Task: estimate the r2SCAN meta-GGA result for LaPtO3 in P21/c.
Answer: volume of the conventional unit cell 271.6 Å³, number of formula units Z 4 and volume per atom 13.58 Å³

Q: What does r2SCAN meta-GGA give for Ti4C5 in No. 87?
A: The unit-cell volume is 202.0 Å³ and the number of formula units Z is 2.

Task: estimate the TM result for WCo3Al2 in P4/mmm.
Answer: volume of the conventional unit cell 70.24 Å³ and number of atoms in the cell 6

Task: estimate the HSE06 hybrid DFT result for BaAl3GaO7 in P63.
Answer: volume of the conventional unit cell 284.8 Å³, number of formula units Z 2 and volume per atom 11.86 Å³

Q: What does vdW-DF3-opt1 give for Rh in No. 139?
A: The cell volume (2 atoms) is 28.10 Å³.

Q: What does r2SCAN meta-GGA give for Y3Ga12Al in No. 123?
A: The volume of the conventional unit cell (Z = 1) is 299.8 Å³.

Q: What does DFT (PBEsol) give for Zr4Ir2Co in No. 166?
A: The unit cell volume (hexagonal axes, 21 atoms) is 393.5 Å³ and the volume per atom is 18.74 Å³.

Task: estimate the r2SCAN+rVV10 result for CsNaSe in No. 129.
Answer: unit-cell volume 196.7 Å³, number of atoms in the cell 6 and volume per atom 32.79 Å³

Q: What does r2SCAN meta-GGA give for KIrGe4 in No. 140?
A: The cell volume V (24 atoms) is 563.0 Å³ and the volume per atom is 23.46 Å³.

Q: What does DFT (PBEsol) give for CaRhP in No. 194?
A: The unit cell volume is 114.4 Å³ and the number of atoms in the cell is 6.

Task: estimate the r2SCAN meta-GGA result for RbNaZnS2 in No. 15.
Answer: volume of the unit cell 507.3 Å³ and number of formula units Z 4

Task: estimate the r2SCAN+rVV10 result for Cs3Pb2Br7 in No. 139.
Answer: unit cell volume 1012 Å³ and number of atoms in the cell 24

Task: estimate the DFT (PBEsol) result for LaPd2SbAs in No. 129.
Answer: unit cell volume 207.0 Å³, number of atoms in the cell 10 and volume per atom 20.70 Å³

Task: estimate the PET-OMat-S (machine-learned potential) result for Hf3N4 in No. 220.
Answer: unit cell volume 434.5 Å³ and number of formula units Z 4

Q: What does r2SCAN meta-GGA give for Be2OF2 in No. 119?
A: The cell volume is 85.90 Å³ and the number of atoms in the cell is 10.

Q: What does r2SCAN+rVV10 give for Rb4U3SnS12 in Im-3m?
A: The conventional cell volume is 1096 Å³ and the number of formula units Z is 2.

Q: What does rev-vdW-DF2 give for ScBN2 in No. 156?
A: The cell volume is 74.13 Å³ and the number of atoms in the cell is 8.

Task: estimate the r2SCAN meta-GGA result for Sn2GeTe3 in C2/c.
Answer: unit cell volume 730.5 Å³ and number of formula units Z 4

Task: estimate the PET-OMAD-S (machine-learned potential) result for Hg2Cd3Te5 in No. 160.
Answer: volume of the unit cell (hexagonal axes) 1032 Å³, number of formula units Z 3 and volume per atom 34.41 Å³

Q: What does DFT (PBEsol) give for Ni4Ga3Al in Im-3m?
A: The unit cell volume is 189.1 Å³ and the number of formula units Z is 2.

Q: What does DFT (PBEsol) give for GaAl2Sb3 in No. 156?
A: The unit cell volume (6 atoms) is 174.5 Å³.

Task: estimate the r2SCAN+rVV10 result for Na3Cu3SeS2 in No. 63.
Answer: unit cell volume (36 atoms) 650.5 Å³

Task: estimate the SevenNet-0 (machine-learned potential) result for Ag2NiGaF8 in No. 65.
Answer: cell volume (24 atoms) 338.4 Å³

Q: What does r2SCAN meta-GGA give for Zr4RuRh3 in No. 139?
A: The volume of the conventional unit cell (16 atoms) is 281.1 Å³.

Task: estimate the CHGNet 0.3.0 (machine-learned potential) result for Na2InBiI6 in R3.
Answer: volume of the conventional unit cell (hexagonal axes, Z = 3) 1311 Å³

Task: estimate the r2SCAN meta-GGA result for GaAl2Bi3 in Imm2.
Answer: unit-cell volume (12 atoms) 386.9 Å³

Task: estimate the DFT (PBE) result for Li2BiSbO4 in No. 51.
Answer: unit-cell volume 219.5 Å³ and number of formula units Z 2

Q: What does r2SCAN+D3 give for monoclinic TaNi3?
A: The unit cell volume (16 atoms) is 189.3 Å³.

Task: estimate the DFT (PBE) result for CsCl-type RuAl.
Answer: cell volume V 27.10 Å³ and number of formula units Z 1

Task: estimate the DFT (PBEsol) result for YGa3N4 in No. 156.
Answer: unit cell volume (Z = 1) 102.9 Å³

Task: estimate the PET-OMat-S (machine-learned potential) result for FeB4 in No. 58.
Answer: unit cell volume (10 atoms) 71.61 Å³

Task: estimate the DFT-LDA result for MgHg2PAs in No. 156.
Answer: unit cell volume (5 atoms) 103.8 Å³ and volume per atom 20.76 Å³